Calculated properties

Task: estimate the MACE-MPA-0 (machine-learned potential) result for O₅OsPRu (space group C2/c).
Answer: conventional cell volume (32 atoms) 366.5 Å³ and volume per atom 11.45 Å³